Simulation summary

## lead bismuth oxide Pb3Bi4O9 [No. 146], (3-2-12) face
DFT-r2SCAN results
surface energy: 0.2 J/m²

## scandium tungsten oxide Sc2WO6 [No. 150], (30-32) face
DFT-r2SCAN results
surface energy: 1.2 J/m²